Calculated properties

KLiPuBr$_{6}$ (P-31c) was studied in r²SCAN+rVV10, where its ΔE$_{hull}$ equals 25 meV atom⁻¹, its cohesive energy per atom equals 3.40 eV atom⁻¹, its ρ equals 4.25 g/cm3 and its ΔH$_{f}$ (incl. SOC) equals -1.722 eV atom⁻¹.

Within r²SCAN, LiAgHfSe$_{3}$ (P2$_{1}$/m) is found to have a ΔE$_{hull}$ of 59 meV atom⁻¹, a cohesive energy per atom of 4.19 eV atom⁻¹, a ρ of 6.40 g/cm3 and a ΔH$_{f}$ (incl. SOC) of -1.125 eV atom⁻¹.

Within r²SCAN, Na$_{2}$CuPS$_{4}$ (I-4) is found to have a ΔE$_{hull}$ of 24 meV atom⁻¹, a cohesive energy per atom of 3.46 eV atom⁻¹ and a ρ of 2.67 g/cm3.

NaPbCrF6 (P-31c) was studied in r²SCAN+U, where its ΔE$_{hull}$ equals 13 meV atom⁻¹, its ρ equals 4.90 g/cm3 and its ΔH$_{f}$ (incl. SOC) equals -2.864 eV atom⁻¹.